| Compound | Space group | Functional | Bader volume averaged over Co sites [Å3] | Bader volume averaged over C sites [Å3] | Bader volume averaged over O sites [Å3] | Bader volume averaged over N sites [Å3] | Bader volume averaged over H sites [Å3] | Bader volume averaged over Cl sites [Å3] |
|---|---|---|---|---|---|---|---|---|
| C20H28Cl2CoN8O12 | P-1 | r²SCAN+rVV10 | 9.3 | 9.7 | 16.6 | 11.9 | 5.5 | 5.4 |